When TiP2O7 (space group C2/c) is calculated with r²SCAN, the average volume per atom is 11.3 A^3/atom.

When GaAuCu2Se2S2 (space group Fmm2) (1 + 1 superlattice) is calculated with GGA-PBEsol, the average volume per atom is 20.2 A^3/atom.